Calculations on magnesium germanium nitride (MgGeN2) (space group R-3m) (uniaxial [1-100] strain of -0.5%) with WC yield an energy relative to the unstrained structure of 0.297 meV/atom and a σ (uniaxial, tension positive) of -1.996 GPa.

Calculations on Zr6FeGaSn (space group P-6) ((0001)-plane biaxial strain: -1%) with PET-OMAD-S (machine-learned potential) yield an energy relative to the unstrained structure of 1.466 meV/atom and an average of the two in-plane principal stresses (tension taken as positive) of -1.113 GPa.

With GGA-PBEsol, we obtain for Ti2Ru3Al (space group P4/mmm) (+3.6% biaxial strain in the (001) plane, other dimensions held) an energy relative to the unstrained structure of 56.04 meV/atom and an average of the two in-plane principal stresses (tension taken as positive) of 16.56 GPa.

With PET-MAD-S 1.6 (machine-learned potential), we obtain for Li4AgCl5 (space group R3m) (under uniaxial strain of +2% in the [1-100] direction, other dimensions fixed) an energy relative to the unstrained structure of 0.946 meV/atom and a σ (uniaxial, tension positive) of 0.701 GPa.

With DFT-LDA, we obtain for PtN2O2 (space group R-3m) (+1.5% biaxial strain in the (0001) plane) (remark: doubtful: it relaxed to a cell whose proportions differ from the given one's by over 8%) an energy relative to the unstrained structure of 4.649 meV/atom and an average of the two in-plane principal stresses (tension taken as positive) of 4.012 GPa.

Calculations on SrCaPd2Al4Si2 (space group C2) ((100)-plane biaxial strain: +2.4%) with r²SCAN (remark: doubtful) yield an energy relative to the unstrained structure of 9.888 meV/atom.

With PET-MAD-S 1.6 (machine-learned potential), we obtain for ordered Mo0.75W0.25O3 (space group Cm) ((001)-plane biaxial strain: -1.2%) an energy relative to the unstrained structure of 2.213 meV/atom and an average of the two in-plane principal stresses (tension taken as positive) of -2.201 GPa.

Calculations on C16H4Cl4N4 (space group P-1) ((001)-plane biaxial strain: +1%, cell clamped out of plane) with r²SCAN+D3(BJ) yield an energy relative to the unstrained structure of 0.279 meV/atom and an average of the two in-plane principal stresses (tension taken as positive) of 0.348 GPa.

With GGA-PBEsol, we obtain for GaInAl2N4 (space group C2/m) (uniaxial [001] strain of +0.75%) an energy relative to the unstrained structure of 0.555 meV/atom and a σ (uniaxial, tension positive) of 2.520 GPa.

With DFT-LDA, we obtain for CaSnTe2 (space group P4/mmm) ((001)-plane biaxial strain: -3%) an energy relative to the unstrained structure of 25.36 meV/atom and an average of the two in-plane principal stresses (tension taken as positive) of -4.806 GPa.

With r²SCAN, we obtain for In3AlP3As (space group Amm2) ((010)-plane biaxial strain: -1.2%) an energy relative to the unstrained structure of 3.165 meV/atom and an average of the two in-plane principal stresses (tension taken as positive) of -1.705 GPa.